Simulation summary

Formula	Space group	Case	Method	Remark	Result
CsTbP<sub>4</sub>O<sub>12</sub>(0 0 1) surface	No. 4	top layer O (out of 3 O), then P, 2 O (out of 3 O) and CsO	r2SCAN	4f levels left out	E<sub>SS</sub> − E<sub>V</sub> (filled surface states) 0.39 eV; directionally averaged tensile surface stress 0.4 N/m
ThTi2O6	C2/c	(111) surface, ending in O over O and TiO2	r2SCAN	-	E<sub>SS</sub> − E<sub>V</sub> (filled surface states) 0.16 eV; directionally averaged tensile surface stress 1.1 N/m
AgInS2	Pna21	(100) surface, ending in AgInS2 over AgInS2 and AgInS2	r2SCAN	-	E<sub>SS</sub> − E<sub>V</sub> (filled surface states) 0.21 eV; directionally averaged tensile surface stress 0.3 N/m
RbSm<sub>3</sub>F<sub>10</sub>(1 1 0) surface	No. 225	top layer F (out of 5 F), then 2 F, 2 Sm, 4 F (out of 5 F) and Rb<sub>2</sub>Sm<sub>2</sub>F<sub>6</sub>	r2SCAN	4f levels left out	E<sub>SS</sub> − E<sub>V</sub> (filled surface states) 0.19 eV; surface LUMO depth below the bulk conduction band minimum 0.59 eV; directionally averaged tensile surface stress 0.9 N/m
Ba<sub>2</sub>SrO<sub>3</sub>(1 0 2) surface	No. 70	top layer BaSrO<sub>2</sub>, then Ba<sub>2</sub>O<sub>2</sub>	r2SCAN	-	E<sub>SS</sub> − E<sub>V</sub> (filled surface states) 0.13 eV; directionally averaged tensile surface stress 1.0 N/m
CaSn(AsO<sub>4</sub>)<sub>2</sub>(1 1 -2) surface	No. 12	top layer O, then O	r2SCAN	-	E<sub>SS</sub> − E<sub>V</sub> (filled surface states) 0.36 eV; directionally averaged tensile surface stress 1.5 N/m
RbCuO2	Cmcm	(100) surface, ending in RbCuO2 over RbCuO2	r2SCAN	-	E<sub>SS</sub> − E<sub>V</sub> (filled surface states) 0.52 eV; directionally averaged tensile surface stress -0.1 N/m
AgGaCr<sub>4</sub>S<sub>8</sub>(1 1 0) surface	No. 216	top layer S (out of CrS), then Cr (out of CrS), S, AgGaCr<sub>2</sub>S<sub>4</sub>, S and CrS	r2SCAN	-	E<sub>SS</sub> − E<sub>V</sub> (filled surface states) 0.19 eV; surface LUMO depth below the bulk conduction band minimum 0.28 eV; directionally averaged tensile surface stress 0.3 N/m
Li3PO4	Pnma	(210) surface, ending in Li over O and Li	r2SCAN	-	E<sub>SS</sub> − E<sub>V</sub> (filled surface states) 0.14 eV; directionally averaged tensile surface stress 0.1 N/m
NaSr<sub>3</sub>SbO<sub>6</sub>(10-11) surface	No. 167	top layer a half-occupied layer of NaSr, then O	r2SCAN	-	E<sub>SS</sub> − E<sub>V</sub> (filled surface states) 0.73 eV; surface LUMO depth below the bulk conduction band minimum 0.92 eV; directionally averaged tensile surface stress -0.2 N/m
La<sub>2</sub>Si<sub>3</sub>O<sub>9</sub>(10-11) surface	No. 176	top layer SiO, then O	r2SCAN	-	E<sub>SS</sub> − E<sub>V</sub> (filled surface states) 0.65 eV; directionally averaged tensile surface stress -0.1 N/m